Calculated properties

At the PBEsol level, V3NbTa2N6 in P31m shows a volume of the unit cell (Z = 1) of 139.0 Å³.

According to r²SCAN+rVV10, Mg2TeSe in P63/mmc has a conventional cell volume (8 atoms) of 184.9 Å³ and a volume per atom of 23.11 Å³.

According to PBE, FeLi2KO4 in I-42m has a conventional cell volume (16 atoms) of 205.4 Å³.

At the PBE level, Al4InCuS8 in R3m shows a volume of the conventional unit cell (hexagonal axes, Z = 3) of 792.7 Å³.

According to rev-vdW-DF2, hexagonal SnPt has a conventional cell volume (4 atoms) of 82.16 Å³ and a volume per atom of 20.54 Å³.

At the r²SCAN level, Ga3AuO6 in P21/m shows a volume of the conventional unit cell of 926.4 Å³ and a number of atoms in the cell of 80.

At the r²SCAN level, rock salt mercury(II) sulfide in Fm-3m shows a cell volume V (Z = 4) of 168.2 Å³.

According to PBEsol, elemental iron in Fm-3m (remark: doubtful) has a volume of the conventional unit cell of 39.40 Å³, a number of atoms in the cell of 4 and a volume per atom of 9.849 Å³.

At the r²SCAN level, PbYH2 in P63/mmc shows a cell volume of 132.6 Å³, a number of formula units Z of 2 and a volume per atom of 16.57 Å³.

According to PBEsol, Mo5VSi2 in P-4m2 has a volume of the conventional unit cell of 112.6 Å³ and a number of formula units Z of 1.

At the LDA level, LiGe2N3 in Cmc21 shows a unit cell volume of 262.9 Å³, a number of atoms in the cell of 24 and a volume per atom of 10.96 Å³.

According to PBEsol, PbSn2S3 in P-3m1 has a unit cell volume of 145.6 Å³ and a number of formula units Z of 1.

According to PBEsol, Hf5ZrAuSn in Pmm2 has a unit-cell volume of 162.6 Å³ and a number of atoms in the cell of 8.

At the LDA level, InPdY in F-43m shows a unit cell volume of 275.0 Å³ and a number of atoms in the cell of 12.

According to r²SCAN, C15 TaV2 in Fd-3m has a volume of the conventional unit cell of 358.0 Å³ and a number of atoms in the cell of 24.

According to r²SCAN, Ga2ErCa3 in Pmc21 has a cell volume of 331.2 Å³, a number of formula units Z of 2 and a volume per atom of 27.60 Å³.

At the vdW-DF-cx level, Cu2ZnGeSe4 in I-4 shows a conventional cell volume (Z = 2) of 347.7 Å³.

According to PBEsol, Ir2SrO6 in P-31m has a unit-cell volume (9 atoms) of 124.0 Å³ and a volume per atom of 13.78 Å³.

At the PBEsol level, Sn5GeSi3C3 in Cm shows a conventional cell volume of 487.5 Å³, a number of atoms in the cell of 24 and a volume per atom of 20.31 Å³.

According to r²SCAN, Ag2BeSiS4 in I-4 has a unit cell volume (Z = 2) of 305.8 Å³ and a volume per atom of 19.11 Å³.

According to r²SCAN, Ag2HgSnS2TeSe in P1 has a volume of the conventional unit cell (8 atoms) of 220.2 Å³.

According to optB88-vdW, Nb5TaSi4 in P4/m has a volume of the unit cell (10 atoms) of 160.2 Å³ and a volume per atom of 16.02 Å³.

At the r²SCAN+rVV10 level, Rb2TeSe4 in C2/m shows a volume of the conventional unit cell of 445.9 Å³ and a number of formula units Z of 2.

At the rVV10 level, C4H8N3O4P in P1 shows a unit cell volume (Z = 1) of 189.4 Å³ and a volume per atom of 9.470 Å³.

At the GAM level, Sn2CuPd2Au in P3m1 shows a volume of the conventional unit cell (6 atoms) of 106.4 Å³.

According to PBEsol, Cu2KRbO4 in Amm2 has a unit cell volume (16 atoms) of 294.4 Å³.

According to r²SCAN, Pt3Co2La in Pmma has a conventional cell volume of 209.6 Å³, a number of atoms in the cell of 12 and a volume per atom of 17.47 Å³.

According to PET-OMat-S (machine-learned potential), Pb2ScKO6 in Amm2 has a volume of the conventional unit cell of 319.6 Å³ and a number of formula units Z of 2.

At the revPBE+D3 level, layered lithium cobalt dioxide in R-3m shows a volume of the unit cell (hexagonal axes, 12 atoms) of 94.80 Å³.

According to PBEsol, alpha-quartz silicon(IV) oxide in P3121 has a unit-cell volume (Z = 3) of 115.8 Å³.

At the r²SCAN level, Ag2PS4 in I-42m shows a unit cell volume of 330.4 Å³ and a number of formula units Z of 2.

At the LDA level, stannite copper cadmium tin selenide in I-42m shows a unit cell volume (Z = 2) of 371.4 Å³.